Calculated properties

Crystal; Space group; Case; Theory; d_max from Cd to its first coordination shell [Å]; Volume change [%]
ordered Mg0.75Cd0.25O; Cmmm, No. 65; under 15 GPa; r2SCAN; 2.230; -7.533